First-principles data

Formula & Symmetry & Theory & Result \\
\hline
Zn$_2$SiO$_4$ & Fddd & r2SCAN meta-GGA & total magnetic moment 0.00 μB/formula unit \\
Ti$_{30}$YC$_{31}$ & R$\bar{3}$ & r2SCAN meta-GGA & net moment m per formula unit 0.00 Bohr magnetons \\